Simulation summary

Calculations on lanthanum orthotantalate (P-4m2) with PBE yield a cell volume of 76.86 Å³ and a number of formula units Z of 1.
Calculations on RbO4I (F-43m) with PBE+D3 yield a cell volume (24 atoms) of 577.2 Å³.
With r2SCAN+SOC, we obtain for TiW2Nb3C3 (R3) a cell volume (hexagonal axes, 27 atoms) of 358.4 Å³.
Calculations on K3LaBr6 (Fm-3m) with vdW-DF-cx yield a cell volume (40 atoms) of 1696 Å³.
With PBE, we obtain for In2GaAl3P6 (P31m) a cell volume (12 atoms) of 270.6 Å³.
Calculations on Sc2GaAlS6 (Cm) with PET-MAD-S 1.6 (machine-learned potential) yield a cell volume of 407.4 Å³ and a number of atoms in the cell of 20.
Calculations on Sc3N2 (R-3m) with r2SCAN yield a cell volume (hexagonal axes, 15 atoms) of 213.6 Å³ and a volume per atom of 14.24 Å³.
Calculations on A15 Nb3Si (Pm-3n) with OFR2 yield a cell volume of 130.3 Å³ and a number of atoms in the cell of 8.